When a freestanding sheet of WSTe (R3m, #160) (number of layers: 1) is calculated with PET-MAD-S 1.6+D3(BJ) (machine-learned potential), the cleavage energy Ecl is 0.50 J m-2.

We ran vdW-DF-C09 on a freestanding sheet of rhombohedral graphite (carbon) (layer count 2) and found that its cleavage energy Ecl is 0.97 J m-2.

When a freestanding sheet of SbP2 (P21/m, #11) (number of layers: 1) is calculated with DFT-LDA, the cleavage energy Ecl is 0.66 J m-2.

We ran PBE+D3(BJ) on a freestanding sheet of AlScO3 (P3m1, #156) (layer count 2) and found that its cleavage energy Ecl is 1.45 J m-2.